Simulation summary

Ga2LaGe2 in P-3m1 by PET-OMat-S (machine-learned potential) → unit cell volume 116.7 Å³, number of formula units Z 1
B2 CoAl by PET-OMat-S (machine-learned potential) → unit cell volume 23.18 Å³, number of formula units Z 1, volume per atom 11.59 Å³
AlSb in P63/mmc by r²SCAN → conventional cell volume (4 atoms) 93.44 Å³
InZr2Mg in Fm-3m by PET-OMAD-S (machine-learned potential) → unit cell volume 338.2 Å³, number of formula units Z 4
PtCoGeSi in Pmm2 by PET-OMat-S (machine-learned potential) → unit cell volume 55.59 Å³, number of formula units Z 1
Rh2O3 in P21/m by r²SCAN → unit cell volume 121.3 Å³, number of atoms in the cell 10
Pt2LaNaO6 in R3 by r²SCAN → unit-cell volume (hexagonal axes) 400.8 Å³, number of formula units Z 3
Nb2LuLaO8 in I-4 by GGA-PBEsol → unit-cell volume (Z = 2) 305.7 Å³
rock-salt NbC in Fm-3m by GGA-PBEsol → cell volume 88.11 Å³, number of atoms in the cell 8, volume per atom 11.01 Å³
NiNd2O4 in I4/mmm by r²SCAN → volume of the conventional unit cell 180.4 Å³, number of formula units Z 2
Ti4AuAsP2 in P-6m2 by r²SCAN → conventional cell volume 133.2 Å³, number of atoms in the cell 8
Zn2Cd3SSe4 in R3m by r²SCAN+D4 → volume of the unit cell (hexagonal axes, 30 atoms) 760.2 Å³
Hg2Te in R3m by r²SCAN+rVV10 → unit cell volume (hexagonal axes, 45 atoms) 1438 Å³
In8Te2Se5S in P3m1 by PBE+D3(BJ) → unit-cell volume 483.1 Å³, number of formula units Z 1
Be2YbSi2 in C2/m by r²SCAN → unit cell volume 143.4 Å³, number of formula units Z 2, volume per atom 14.34 Å³
Ca2CsO6I in R3 by GGA-PBEsol → unit cell volume (hexagonal axes, 30 atoms) 478.8 Å³